Simulation summary

MgCuIn (space group Pnma)
functional: DFT (r2SCAN)
E above hull: 24 meV per atom
energy of cohesion: 2.77 eV/atom
Fermi-level density of states: 0.31 per eV per atom
bare electronic specific heat coefficient γ: 2.19 mJ/(mol K²)
calculated density: 5.72 g/cm^3

Zr2Rh2Ag (space group P4/mbm), (100) surface, 3.7 Å thin film
functional: PBEsol+DMFT
Sommerfeld coefficient γ: 8.630 mJ/(mol K²)

Ru2AgCu3 (space group Pm)
functional: PBEsol+DMFT
Sommerfeld coefficient γ: 27.522 mJ/(mol K²)

Y2GeSe (space group R-3m)
functional: r2SCAN+rVV10
E above hull: 19 meV per atom
energy of cohesion: 5.51 eV/atom
Fermi-level density of states: 0.13 per eV per atom
bare electronic specific heat coefficient γ: 1.28 mJ/(mol K²)
calculated density: 5.51 g/cm^3

Y2Pt3AgSn4 (space group P-4m2)
functional: DFT (r2SCAN)
E above hull: 115 meV per atom
energy of cohesion: 4.85 eV/atom
Fermi-level density of states: 0.37 per eV per atom
bare electronic specific heat coefficient γ: 8.8 mJ/(mol K²)
calculated density: 10.17 g/cm^3
heat of formation with spin-orbit effects included: -0.709 eV/atom

cesium tetrathiotungstate (Cs2WS4) (space group Pnma)
functional: r2SCAN+rVV10
constant-volume heat capacity at 50 K: 81.9 J/(mol K)
constant-volume heat capacity at 100 K: 118.3 J/(mol K)
constant-volume heat capacity at 200 K: 147.7 J/(mol K)
constant-volume heat capacity at 298 K: 159.6 J/(mol K)
constant-volume heat capacity at 600 K: 170.1 J/(mol K)
constant-volume heat capacity at 1000 K: 172.9 J/(mol K)

CoAlCu (space group I4mm)
functional: PBEsol+DMFT
Sommerfeld coefficient γ: 4.044 mJ/(mol K²)

ZrTiBi (space group P4/nmm)
functional: DFT (r2SCAN)
E above hull: 10 meV per atom
energy of cohesion: 4.58 eV/atom
Fermi-level density of states: 0.65 per eV per atom
bare electronic specific heat coefficient γ: 4.62 mJ/(mol K²)
calculated density: 8.85 g/cm^3
heat of formation with spin-orbit effects included: -0.328 eV/atom